- Hg₂Cu₂SiSe₅ [P-4]: PET-MAD, harmonic, at constant volume, on a structure that the potential relaxed and DFT didn't harmonic heat capacity at 298 K by a learned potential 236 J/(mol K)
- CaCu5-type Cu₅Sr [P6/mmm]: a learned potential, harmonic, at constant volume, without any electrons' part, on a structure that the potential relaxed and DFT didn't harmonic heat capacity at 298 K by a learned potential 143.4 J/(mol K)
- PdKRbP₂ [Cmcm]: a learned potential, harmonic, at constant volume, without any electrons' part, on a structure that the potential relaxed and DFT didn't harmonic heat capacity at 298 K by a learned potential 116.5 J/(mol K)
- PbPdNd₂ [P2₁/c]: PET-OMat, harmonic, at constant volume, on a structure that the potential relaxed and DFT didn't harmonic heat capacity at 298 K by a learned potential 98.4 J/(mol K)
- InPdF₅ [C222₁]: PET-OMat, harmonic, at constant volume, on a structure that the potential relaxed and DFT didn't harmonic heat capacity at 298 K by a learned potential 154.7 J/(mol K)
- Sc₄B₃Bi [P-6m2]: PET-OMat, harmonic, at constant volume, on a structure that the potential relaxed and DFT didn't harmonic heat capacity at 298 K by a learned potential 160.0 J/(mol K)
- ZrO₂ [P4₂/nmc]: a learned potential, harmonic, at constant volume, without any electrons' part, on a structure that the potential relaxed and DFT didn't harmonic heat capacity at 298 K by a learned potential 55.5 J/(mol K); vs experiment: heat capacity 51.6 J/(mol K) (tetragonal, ceramic, 298 K)
- RbHS₃ [P2₁]: a learned potential, harmonic, at constant volume, on a structure that the potential relaxed and DFT didn't harmonic heat capacity at 298 K by a learned potential 98.0 J/(mol K)
- Nd2Pd3Sb4 [P4/nmm]: PET-OMat, harmonic, at constant volume, on a structure that the potential relaxed and DFT didn't harmonic heat capacity at 298 K by a learned potential 219.6 J/(mol K)
- Nb₄Si₃ [C2/c]: PET-MAD, harmonic, at constant volume, on a structure that the potential relaxed and DFT didn't harmonic heat capacity at 298 K by a learned potential 154.0 J/(mol K)
- GeTeSe [P2₁/c]: PET-MAD, harmonic, at constant volume, on a structure that the potential relaxed and DFT didn't harmonic heat capacity at 298 K by a learned potential 71.1 J/(mol K)
- Pb₃SbF₉ [P4/nmm]: a learned potential, harmonic, at constant volume, without any electrons' part, on a structure that the potential relaxed and DFT didn't harmonic heat capacity at 298 K by a learned potential 296 J/(mol K)
- Ta₃Lu₂N₄ [P6₃/mmc]: a learned potential, harmonic, at constant volume, without any electrons' part, on a structure that the potential relaxed and DFT didn't harmonic heat capacity at 298 K by a learned potential 176.4 J/(mol K)
- La11Ni4Zn9 [Cmmm]: a learned potential, harmonic, at constant volume, without any electrons' part, on a structure that the potential relaxed and DFT didn't harmonic heat capacity at 298 K by a learned potential 586 J/(mol K)
- Ni₂BaCl₆ [P2₁/c]: PET-OMat, harmonic, at constant volume, on a structure that the potential relaxed and DFT didn't harmonic heat capacity at 298 K by a learned potential 213.3 J/(mol K)
- Li5N [C2/c]: PET-MAD, harmonic, at constant volume, on a structure that the potential relaxed and DFT didn't harmonic heat capacity at 298 K by a learned potential 117.0 J/(mol K)